YCo5P2 in Immm; r²SCAN; volume per atom: 12.5 Å³/atom
Pt2ZnSi2 in C2/m; r²SCAN; Pt 5d projected DOS at the Fermi level (states/eV per Pt atom): 0.21; Zn 3d projected DOS at the Fermi level (states/eV per Zn atom): 0.004; Si 3p projected DOS at the Fermi level (states/eV per Si atom): 0.21
Ni6Sb in P4/mmm, neutral Ni vacancy (site 2 of 3), 28-atom cell; r²SCAN; density of states within about 0.4 eV of the Fermi energy: 0.959 states/eV per atom; spin polarization near EF: -55.46 %; total magnetic moment per cell: 11.12 Bohr magnetons; maximum local spin moment: 0.914 Bohr magnetons
VMoGaC in P-6m2; r²SCAN; number of electrons in occupied 4p states per Ga atom: 2.2; occupied Ga 4p band center relative to the Fermi level: -3.62 eV; number of electrons in occupied 2p states per C atom: 3.2; occupied C 2p band center relative to the Fermi level: -5.25 eV
CaY2S4 in Pnma; r²SCAN; Vzz(Ca): -0.74 ×10²¹ V/m²; asymmetry parameter η of the Ca EFG tensor: 0.87; magnitude of e²qQ/h at the Ca site: 0.727 MHz; highest Ca NQR frequency: 0.143 MHz
LiYTe2 in I41/amd; r²SCAN; wavenumber of the lowest-lying optical phonon at the Brillouin zone centre (negative if imaginary): 52.44 cm⁻¹
LaPtAu in C2/m; r²SCAN; density of states at the Fermi level: 0.53 per eV per atom
ordered La3In0.5Al0.5 in P4/mmm; r²SCAN; imaginary part of the interband dielectric function at 3 eV: 8.7; imaginary part of the interband dielectric function at 5 eV: 6.9
Mn3Fe4Co in P2/m, at 10 GPa; PBEsol+DMFT; largest screened d-shell local moment in the paramagnetic phase: 1.497 Bohr magnetons; largest instantaneous d-shell magnetic moment: 2.381 Bohr magnetons
ordered CaAuGa1.5Al0.5 in Cm, at 2 GPa; r²SCAN; density of states within about 0.2 eV of the Fermi energy: 0.279 states/eV per atom
HfZr2Cu in P4/mmm, under biaxial strain of +0.8% in the (001) plane; GGA-PBEsol; wavenumber of the lowest-lying optical phonon at the Brillouin zone centre (negative if imaginary): 94.70 cm⁻¹
dichromium carbide (Cr2C) in Pnnm; r²SCAN; K0: 127 GPa
EuNiGeSi in Cmcm; HSE; calculated energy band gap: 0.00 eV
Mn17Fe12 in I-43m; r²SCAN; maximum on-site magnetic moment: 3.74 Bohr magnetons; saturation magnetization: 0.18 T; absolute spin polarisation at the Fermi level: 5 %
Sr3CoON2 in P4/mmm; r²SCAN; elastic stiffness constant C11: 130 GPa; elastic stiffness constant C12: 47.5 GPa; elastic stiffness constant C13: 46.1 GPa; elastic stiffness constant C33: 195 GPa; elastic stiffness constant C44: 39.7 GPa; elastic stiffness constant C66: 56.3 GPa
Cs2Co3(N3)8 in P21/c; r²SCAN; Vzz(Cs): 4.96 ×10²¹ V/m²; asymmetry parameter η of the Cs EFG tensor: 0.20; magnitude of e²qQ/h at the Cs site: 0.412 MHz; highest Cs NQR frequency: 0.088 MHz
Ag3BiS3 in R3c; r²SCAN with spin–orbit coupling (remark: The undoped crystal's own electrons and holes change the coefficient by 10 μV/K or more up to 10¹⁸ per cm³ at 900 K, and the second set's often at heavier doping and lower temperature too. Those values hang on the gap, and on giving electrons and holes the same relaxation time. r2SCAN usually makes a gap too narrow. HSE06 gives these bands a gap of 1.28 eV); intrinsic thermopower at 600 K: 133 μV/K; intrinsic thermopower at 900 K: 138 μV/K
InB3O6 in C2, (11-1) facet; r²SCAN; surface energy γ: 0.81 J m-2
Sc4Nb3Se in Cmmm; r²SCAN; calculated density: 5.287 g/cm^3; mean distance to the closest neighbouring atom: 2.716 angstrom; a-axis lattice constant: 9.815 angstrom; b-axis lattice constant: 11.16 angstrom; lattice parameter c: 3.081 angstrom; mean bond length between the Nb site and its 6 nearest neighbours: 2.936 angstrom
Rb4Mn3SnCl12 in Im-3m; r²SCAN+U+rVV10; conduction-band effective mass: 0.77 m_0
ordered AgInTe0.5Se1.5 in C2; r²SCAN with spin–orbit coupling (remark: The undoped crystal's own electrons and holes change the coefficient by 10 μV/K or more up to 10¹⁸ per cm³ at 600 K and up to 10¹⁹ at 900 K, and the second set's often at heavier doping and lower temperature too. Those values, of which some even have their sign reversed, hang on the gap, and on giving electrons and holes the same relaxation time. r2SCAN usually makes a gap too narrow. HSE06 gives these bands a gap of 0.85 eV); intrinsic thermopower at 300 K: -486 μV/K; intrinsic thermopower at 600 K: -262 μV/K; intrinsic thermopower at 900 K: -182 μV/K
ordered Ga0.875Al0.125As0.875P0.125 in R3m; GGA-PBEsol; wavenumber of the lowest-lying optical phonon at the Brillouin zone centre (negative if imaginary): 31.31 cm⁻¹
AuInS2 in R-3m; HSE; calculated energy band gap: 1.84 eV
InGa2As3 in Cc, In_Ga, lattice site 4a (0.5 0.25 -0.0), growth environment most favourable for its incorporation; r²SCAN+rVV10 with HSE06 band edges; ΔHf (EF = E_VBM + Eg/2): 0.08 eV
Na2UTe2O10 in C2/m, electrons; r²SCAN with spin–orbit coupling (remark: The electrons are so heavy that they may hop rather than move in bands, which the calculation assumes); thermoelectric power (TEP) at 900 K with doping of 1e+18 per cubic centimetre: -798 μV/K; thermoelectric power (TEP) at 900 K with doping of 1e+19 per cubic centimetre: -600 μV/K; thermoelectric power (TEP) at 900 K with doping of 1e+20 per cubic centimetre: -401 μV/K; thermoelectric power (TEP) at 900 K with doping of 1e+21 per cubic centimetre: -197 μV/K
CsRb2P in Fm-3m, on the lattice of CsRb2As; HSE; mean distance to the closest neighbouring atom: 3.729 angstrom; mean bond length between the P site and its 8 nearest neighbours: 3.729 angstrom
CsCuNpTe3 in Cmcm; r²SCAN+rVV10; magnetization M: 0.00 Bohr magnetons per atom
gallium vanadate (GaVO4) in I-4; HSE; calculated energy band gap: 5.01 eV
Cs4Nb20S41 in P3m1, (0001) facet; r²SCAN+rVV10; surface energy γ: 0.19 J m-2
Na3Y2ScO6 in C2/m; r²SCAN; me* along b: 0.90 m_0; me* at 2° from the (100) plane normal: 1.1 m_0; me* at 2° from c: 1.5 m_0
RbCdVF6 in Imma; r²SCAN+U; hole effective mass along the b axis: 2.8 m_0; hole effective mass along [100]: 23 m_0
AuCu3-type YTl3, (111) facet; r²SCAN; vacuum work function: 3.78 eV